DFT results

Formula & Symmetry & Method & Remark & Result \\
\hline
Ni$_{6}$SiAs & P4/mmm & r²SCAN & - & Ni 3d projected DOS at the Fermi level (states/eV per Ni atom) 0.50; Si 3p projected DOS at the Fermi level (states/eV per Si atom) 0.18; As 4s projected DOS at the Fermi level (states/eV per As atom) 0.013; As 4p projected DOS at the Fermi level (states/eV per As atom) 0.43 \\
Bi$_{2}$Te$_{3}$ & C2/m & r²SCAN + spin-orbit coupling & The undoped crystal's own electrons and holes change the coefficient by 10 μV/K or more up to 10¹⁹ per cm³ at 300 K, up to 10²⁰ at 600 K and up to 10²⁰ at 900 K, and the second set's often at heavier doping and lower temperature too. Those values, of which some even have their sign reversed, hang on the gap, and on giving electrons and holes the same relaxation time. r2SCAN usually makes a gap too narrow. HSE06 gives these bands a gap of 0.13 eV & σ/τ (undoped, best-conducting axis, 300 K) 1.4 ×10¹⁸ per Ω m s; σ/τ (undoped, best-conducting axis, 600 K) 6.0 ×10¹⁸ per Ω m s; σ/τ (undoped, best-conducting axis, 900 K) 12 ×10¹⁸ per Ω m s; undoped electrical conductivity over relaxation time along the second principal axis at room temperature 1.1 ×10¹⁸ per Ω m s; undoped electrical conductivity over relaxation time along the second principal axis at 600 K 5.0 ×10¹⁸ per Ω m s; undoped electrical conductivity over relaxation time along the second principal axis at 900 K 10 ×10¹⁸ per Ω m s \\
InBi on AlGaN2(0001) & - & r²SCAN with HSE06 band edges & this method failed its lab check & E$_{c}$ − E$_{F}$ at the interface 1.51 eV; E$_{F}$ − E$_{v}$ at the interface 2.68 eV \\
hexagonal BN & - & r²SCAN+rVV10 & - & vibrational free energy at 50 K 156 meV/atom; vibrational free energy at 100 K 156 meV/atom; vibrational free energy at 200 K 153 meV/atom; vibrational free energy at 298 K 148 meV/atom; vibrational free energy at 600 K 110 meV/atom; vibrational free energy at 1000 K 19 meV/atom \\
VTi$_{3}$C$_{2}$P$_{2}$ & P3m1 & r²SCAN & - & average volume per atom 12.2 Å^3/atom \\
Al$_{3}$Ni$_{20}$B$_{6}$ & Fm$\bar{3}$m & r²SCAN & - & rms vibrational amplitude of nickel along a single axis at T = 298 K 0.065 angstrom; rms vibrational amplitude of aluminum along a single axis at T = 298 K 0.080 angstrom; rms vibrational amplitude of boron along a single axis at T = 298 K 0.071 angstrom \\
Al$_{2}$CaO$_{4}$ & P6$_{3}$ & r²SCAN & - & magnetization M 0.00 μ_B/atom \\
SnGe & Pmma & HSE06 & - & calculated E$_{g}$ 0.00 eV \\